Computed values

## AgTaCl7 (P-1)
DFT (r2SCAN) results
unit cell volume: 495.0 Å³
number of formula units Z: 2

## MgMnRu2 (R-3m, #166)
hybrid DFT (HSE06) results
remark: doubtful
unit cell volume (hexagonal axes, 12 atoms): 172.8 Å³

## Al (Fm-3m)
r2SCAN+rVV10 results
unit cell volume (4 atoms): 63.37 Å³

## MoWO5 (I4mm, #107)
DFT-PBEsol results
unit cell volume (14 atoms): 246.5 Å³
volume per atom: 17.61 Å³

## Mn2CrCl6 (C2/m, #12)
r2SCAN+U+rVV10 results
cell volume (Z = 2): 388.1 Å³

## CaAgSb (F-43m, #216)
r2SCAN+D3(BJ) results
volume of the conventional unit cell: 307.1 Å³
number of formula units Z: 4
volume per atom: 25.59 Å³

## HfCoPtSi2 (I-4m2, #119)
DFT-PBE results
unit-cell volume (10 atoms): 147.7 Å³

## MgSbAsO6 (P312)
DFT-PBE results
volume of the unit cell (Z = 1): 101.8 Å³
volume per atom: 11.31 Å³

## AgCu2Al (I4/mmm, #139)
DFT (r2SCAN) results
unit cell volume (Z = 2): 108.8 Å³
volume per atom: 13.60 Å³

## VNi3P3 (P6_3/mcm, #193)
r2SCAN+rVV10 results
conventional cell volume: 187.5 Å³
number of atoms in the cell: 14
volume per atom: 13.39 Å³

## V3WC4 (Fmm2)
PET-OMat-S (machine-learned potential) results
conventional cell volume (Z = 4): 305.6 Å³

## Ta5Co (P2/m, #10)
SevenNet-l3i5 (machine-learned potential) results
unit-cell volume (6 atoms): 102.6 Å³